{"formula": "ZnGa3AsTe4", "sg": "P1", "case": "on the lattice of ZnIn3AsTe4", "xc": "DFT (PBEsol)", "mh* (harmonic average over directions) [m0]": 0.182}
{"formula": "C38H32F2N2Si2", "sg": "P-1", "xc": "r2SCAN+rVV10", "me* at 14° from the (010) plane normal [m0]": 1.3, "electron effective mass along a direction 12° from [100] [m0]": 7.6}
{"formula": "ThHg2", "sg": "P6_3/mmc", "xc": "r2SCAN meta-GGA", "C_abs/V of a small sphere in water (400–700 nm) [μm²/μm³]": 16, "C_abs/V of a small sphere in water (700–1350 nm) [μm²/μm³]": 2.8}
{"formula": "Sr3Au4Ga2", "sg": "C2/m", "xc": "r2SCAN meta-GGA", "remark": "metallic, and in good metals electrons carry most of the heat", "ratio of bulk to shear moduli (K/G)": 2.80, "longitudinal sound velocity [km/s]": 3.02, "speed of sound (transverse waves) [km/s]": 1.49, "average elastic wave velocity vm [km/s]": 1.67, "T_Debye [K]": 171, "minimal lattice thermal conductivity (k_min) [W/(m·K)]": 0.39}
{"formula": "Ag2ScGaS4", "sg": "I-4", "case": "at 300 K", "xc": "r2SCAN meta-GGA", "wavenumber below which modes carry 50% of the heat in a polycrystal with 100 nm grains [cm^-1]": 35, "wavenumber below which modes carry 90% of the heat in a polycrystal with 100 nm grains [cm^-1]": 167}
{"formula": "Be2Am2GeO7", "sg": "P-42_1m", "xc": "r2SCAN meta-GGA", "calculated minimum vertical gap between the valence and conduction bands [eV]": 0.57, "calculated Eg (with SOC) [eV]": 0.22}
{"formula": "LaAu2Bi", "sg": "P63/mmc", "xc": "r2SCAN+rVV10", "dip position in the reflection spectrum [nm]": 520, "reflectivity at the bottom of the spectral dip [%]": 46}
{"formula": "KNaGdTaO5", "sg": "P4/nmm", "case": "at 300 K", "xc": "r2SCAN meta-GGA", "size of cubic forces relative to harmonic forces in per cent for classical thermal motion": 16, "percentage of the inverse lifetime of heat-carrying phonons due to four-phonon collisions": 12, "percentage contribution of tunneling to thermal conductivity": 15}
{"formula": "HfO2", "sg": "Pca2_1", "case": "missing O atom (VO), site 4a at 0.13 0.43 0.36, in the growth that favours it most", "xc": "r2SCAN with HSE06 band edges", "remark": "further charges may be stable", "energy of formation for net charge +2 with the electron chemical potential at the VBM [eV]": -6.46, "energy of formation for net charge +1 with the electron chemical potential at the VBM [eV]": -2.88, "energy of formation for net charge 0 with the electron chemical potential at the VBM [eV]": 1.23}
{"formula": "B5PAs2Sb2", "sg": "I-4m2", "xc": "DFT (PBEsol)", "average volume per atom [Å3/atom]": 14.8}
{"formula": "C15H7N3S2", "sg": "P2_1/m", "xc": "r2SCAN+rVV10 shifted to the HSE06 gap", "refractive index in the long-wavelength limit": 2.01, "ε∞": 4.05, "real part of the complex refractive index at 589 nm": 2.36, "birefringence in the long-wavelength limit": 0.615, "optical birefringence at 589 nm": 1.349, "threshold energy for direct absorption of 1 per micrometer [eV]": 2.45}
{"formula": "ZnO(11-20) [P6_3mc] on ZnS(100) [F-43m]", "xc": "r2SCAN+rVV10", "remark": "this method missed its lab check", "VBO (ZnO relative to ZnS) [eV]": 0.00, "CBO (ZnO relative to ZnS) [eV]": -1.50, "experiment": "the interface of ZnS with ZnO: valence band offset 1.7 eV (ZnS's edge is the higher, film, 298 K, UPS), conduction band offset 2.15 eV (ZnS's edge is the higher, film, 298 K, derived from measured valence offset and band gaps, UPS plus band gaps)"}
{"formula": "CaLa2Ta2N6", "sg": "I4/mmm", "case": "holes", "xc": "r2SCAN+SOC", "remark": "The undoped crystal's own electrons and holes change the coefficient by 10 μV/K or more up to 10¹⁸ per cm³ at 300 K, up to 10¹⁹ at 600 K and up to 10²⁰ at 900 K, and the second set's often at heavier doping and lower temperature too. Those values, of which some even have their sign reversed, hang on the gap, and on giving electrons and holes the same relaxation time. r2SCAN usually makes a gap too narrow. HSE06 gives these bands a gap of 0.78 eV", "thermopower at 900 K for a doping level of 1e+18 cm⁻³ [uV/K]": -138, "thermopower at 900 K for a doping level of 1e+19 cm⁻³ [uV/K]": -79, "thermopower at 900 K for a doping level of 1e+20 cm⁻³ [uV/K]": 194, "thermopower at 900 K for a doping level of 1e+21 cm⁻³ [uV/K]": 92}
{"formula": "Mg2SnS", "sg": "R-3m", "xc": "r2SCAN meta-GGA", "width of the energy range where the principal components of Re ε differ in sign [eV]": 1.08, "average imaginary part of the interband relative permittivity (800–2500 nm)": 1.3}
{"formula": "NaSr9Fe5Mo5O30", "sg": "C2", "xc": "r2SCAN+U", "maximum local magnetic moment [μ_B]": 3.93, "saturation magnetisation μ_0M_s [T]": 0.21, "E(lowest non-FM order) − E(FM) [meV per magnetic atom]": -90}
{"formula": "Co3Si", "sg": "I4/mcm", "xc": "r2SCAN meta-GGA", "E_f [eV per atom]": -0.13}
{"formula": "SiO2", "sg": "C2", "xc": "EV93", "one-third of the trace of the high-frequency dielectric tensor": 2.011, "long-wavelength index of refraction (isotropic average)": 1.418, "experiment": "SiO2 (quartz, P3121): refractive index 1.555 (average index); SiO2 (α-quartz, P3121): electronic permittivity 2.4"}
{"formula": "CuGe2O5", "sg": "Pnnm", "xc": "r2SCAN meta-GGA", "ρ [g/cm³]": 4.92, "decomposition energy ΔEd (compound minus competing phases) [meV atom⁻¹]": 130, "E_coh [eV per atom]": 4.66}
{"formula": "BiSb3Te6", "sg": "R-3m", "case": "Mössbauer signal from 121Sb nuclei", "xc": "r2SCAN+rVV10", "Sb isomer shift relative to InSb [mm/s]": -6.14, "Sb quadrupole coupling constant [mm/s]": -0.25, "Sb-site Vzz [×10²¹ V/m²]": 0.56, "asymmetry parameter η of the Sb EFG tensor": 0.63}
{"formula": "Zn2SiO4-II", "case": "N replacing O (NO)", "xc": "HSE06 hybrid DFT", "donor level (+1/0) above Ev [eV]": 0.57, "donor level (+1/0) below Ec [eV]": 4.17, "acceptor level (0/−1) above Ev [eV]": 2.98, "acceptor level (0/−1) below Ec [eV]": 1.76}
{"formula": "Ba2MgSi2O7", "sg": "C2/c", "case": "Al replacing Si (AlSi)", "xc": "r2SCAN with HSE06 band edges", "remark": "further charges may be stable", "number of unpaired electrons in the 0 charge state": 1, "number of unpaired electrons in the -1 charge state": 0.00}
{"formula": "Ba2SiTe2S2", "sg": "P2_1/m", "case": "at 300 K", "xc": "r2SCAN+rVV10", "median heat-carrier MFP [nm]": 23, "median phonon group velocity (heat-carrying modes) [km/s]": 1.7, "median lifetime of the phonons responsible for heat conduction [ps]": 12}
{"formula": "LaCuSb2", "sg": "P4/nmm", "case": "partner: Mg(0001), face: (0 0 1)", "xc": "r2SCAN+rVV10", "work of adhesion to Mg(0001) (r2SCAN+rVV10) [J m⁻²]": 1.32, "r2SCAN+rVV10 wetting ratio with Mg(0001)": 0.932}
{"formula": "Mg2Pd3O8", "sg": "C2/m", "case": "at 300 K", "xc": "r2SCAN meta-GGA", "median heat-carrier MFP [nm]": 110, "median phonon group velocity (heat-carrying modes) [km/s]": 3.6, "median lifetime of the phonons responsible for heat conduction [ps]": 26}